{"formula": "AmCs2Cl6", "sg": "I4/mmm, no. 139", "xc": "r2SCAN+rVV10", "basal-plane hole effective mass [m₀]": 1.8, "hole effective mass along [001] [m₀]": 3.6}